DFT results

Task: estimate the DFT-r2SCAN result for the (01-12) surface plane of trigonal ordered ZnSe0.5S0.5 (space group #156) (a half-occupied layer of Zn termination above S, from the bulk band edges).
Answer: valence band maximum below the vacuum level 5.98 eV

Q: What does DFT-r2SCAN give for orthorhombic PdSrP2O7 (space group #74)?
A: The n(Pd 4d) per atom summed over filled states is 8.6, the VBM-referenced center of mass of the occupied Pd 4d partial DOS is -2.75 eV, the n(P 3p) per atom summed over filled states is 1.1, the VBM-referenced center of mass of the occupied P 3p partial DOS is -7.32 eV, the n(O 2p) per atom summed over filled states is 5.0 and the VBM-referenced center of mass of the occupied O 2p partial DOS is -5.01 eV.

Task: estimate the r2SCAN+rVV10 result for monoclinic C14H11BrO2S (space group #4).
Answer: compression modulus 14 GPa

Q: What does PET-OMat-S (machine-learned potential) give for rhombohedral AlPd2Fe2 (space group #166) (lattice fixed to that of Fe2Co2Al)?
A: The lowest zone-center optical phonon frequency (negative if imaginary) is 202.8 cm⁻¹.

Q: What does PBEsol + SOC give for ScOsGe (space group P-62m)?
A: The phonon energy ħω below which 50% of the resistivity ρ(77 K) arises is 14 meV.

Task: estimate the r2SCAN+D3(BJ)+SOC result for tetragonal Zr5Ta3 (space group #123) (lattice fixed to that of Ta3Nb5).
Answer: D(E) averaged from about 0.2 eV below to about 0.2 eV above EF 1.448 states/eV per atom

Task: estimate the PET-MAD-S 1.6 (machine-learned potential) result for tetragonal LuLaP2 (space group #123).
Answer: lowest zone-center optical phonon frequency (negative if imaginary) 85.04 cm⁻¹

Q: What does vdW-DF3-opt2 give for tetragonal WNb (space group #141)?
A: The D(E) averaged from about 0.4 eV below to about 0.4 eV above EF is 0.700 states/eV per atom.